KGdGeS4 [P2_1] | r2SCAN+rVV10 | hole effective mass along [010] 0.32 m_0 | hole mass 6° off the a-axis 3.9 m_0 | hole eff. mass (6° from ab-plane normal) 16 m_0
Cu2TeCl6 [R-3] | r2SCAN+rVV10 | principal EFG component Vzz at the Cu site 8.24 ×10²¹ V/m² | quadrupole asymmetry parameter for copper 0.00 | abs(CQ) for Cu 43.8 MHz | highest nuclear quadrupole resonance frequency of copper 21.9 MHz | principal EFG component Vzz at the Te site -2.74 ×10²¹ V/m² | quadrupole asymmetry parameter for tellurium 0.00
ZnGaON [Pmc2_1], evaluated at temperature T = 300 K | DFT (r2SCAN) | lattice thermal conductivity along the a axis 43 W m⁻¹ K⁻¹ | lattice contribution to the b-axis thermal conductivity 32 W m⁻¹ K⁻¹ | κph ∥ c 39 W m⁻¹ K⁻¹
strontium triarsenide (SrAs3) [C2/m] | AFQMC | cohesive energy 3.290 eV atom⁻¹
SrMg2N2 [P-3m1], Sr on the Mg site | r2SCAN with HSE06 band edges | zero-phonon energy for electron capture at a centre of charge +1 2.48 eV | E_rel (e⁻ capture at q = +1) 0.49 eV | average phonon energy ⟨ħω⟩ for electron trapping at a defect of charge +1 51 meV | lower bound on the electron–phonon coupling strength (Huang–Rhys S) for electron capture at defect charge +1 9.7 | classical CC-diagram barrier to nonradiative electron trapping by a defect of charge +1 2.01 eV | peak emission energy Eem for electron capture at charge +1 (if radiative) 1.99 eV
Mg6CdZnS8 [P4/mmm], Bi atom occupying a S lattice site (next to 6 Mg), 1 in every 16 substituted | vdW-DF2 | calculated energy of the lowest unoccupied state relative to the highest occupied state 0.000 eV
nickel antimonate (NiSb2O6) [P4_2/mnm] | r2SCAN+U | shear modulus G 103 GPa | tensile modulus 264 GPa
LaPdIn2Si [Imm2] | DFT (LDA) (remark: doubtful: it includes the strain energy of another functional's geometry) | formation energy per atom -0.58 eV atom⁻¹